Computed values

Q: What does PBEsol give for TlNaZn3O4 in Cm, No. 8 (remark: doubtful)?
A: The direction-averaged hole mass mh (harmonic mean) is 1.641 mₑ.

Task: estimate the r2SCAN result for LuVAsO in Pmma, No. 51.
Answer: direction-averaged hole mass mh (harmonic mean) 1.226 mₑ and maximum site-projected spin moment 2.087 μ_B

Task: estimate the revTPSS result for C18H8S4 in P21/c, No. 14.
Answer: direction-averaged hole mass mh (harmonic mean) 1.537 mₑ

Task: estimate the r²SCAN-L result for SrCaPb2TeSe2S in Pm.
Answer: direction-averaged hole mass mh (harmonic mean) 0.395 mₑ and ΔE_mix vs. Pm SrCaPb2TeS3 and Pm SrCaPb2TeSe3 -12.40 meV/atom

Q: What does r²SCAN+rVV10 give for Pb2SO in Pmc21, No. 26?
A: The direction-averaged hole mass mh (harmonic mean) is 0.667 mₑ and the maximum phonon frequency at Γ (simulation cell) is 437.9 cm-1.

Task: estimate the r2SCAN result for Ba4Tl3InP4 in Cm.
Answer: direction-averaged hole mass mh (harmonic mean) 0.517 mₑ

Q: What does r2SCAN give for Ag3PSe4 in Pmn21, No. 31 (-3% biaxial strain in the (001) plane)?
A: The direction-averaged hole mass mh (harmonic mean) is 0.932 mₑ, the E(ε) − E(0) is 10.68 meV/atom and the average of the two in-plane principal stresses (tension taken as positive) is -2.247 GPa.

Task: estimate the rVV10 result for α-CF4 in C2/c (at 1 GPa) (remark: doubtful).
Answer: direction-averaged hole mass mh (harmonic mean) 6.711 mₑ

Q: What does r2SCAN give for PbZnSSe in P63mc?
A: The direction-averaged hole mass mh (harmonic mean) is 0.649 mₑ.

Q: What does PBEsol give for Mg2Si2PSb2As in C2, No. 5?
A: The direction-averaged hole mass mh (harmonic mean) is 0.189 mₑ, the Voigt–Reuss–Hill shear modulus is 23.10 GPa, the E_VRH is 60.70 GPa, the maximum phonon frequency at Γ (simulation cell) is 429.1 cm-1, the ΔE_mix vs. C2 Mg2Si2PAs3 and C2 Mg2Si2PSb3 is 20.85 meV/atom and the ν (Hill average) is 0.314.

Task: estimate the r²SCAN+D3(BJ) result for W3MoSe4Te4 in Cm, No. 8.
Answer: direction-averaged hole mass mh (harmonic mean) 1.155 mₑ

Task: estimate the BEEF-vdW result for CsKPt3Se4 in Fmm2, No. 42.
Answer: direction-averaged hole mass mh (harmonic mean) 0.959 mₑ, Voigt–Reuss–Hill shear modulus 6.34 GPa, E_VRH 16.80 GPa, maximum phonon frequency at Γ (simulation cell) 219.4 cm-1, ΔE_mix vs. Fmmm K2Pt3Se4 and Fmmm Cs2Pt3Se4 6.616 meV/atom and ν (Hill average) 0.326